Calculated properties

| crystal | symmetry | method | result |
|---|---|---|---|
| Na$_{3}$SeO$_{4}$F | I4/mcm | DFT (PBEsol) | unit cell volume (36 atoms) 463.9 Å³; volume per atom 12.89 Å³ |
| PdIr$_{5}$S$_{8}$ | F-43m | r2SCAN meta-GGA | volume of the conventional unit cell (Z = 4) 964.3 Å³; volume per atom 17.22 Å³ |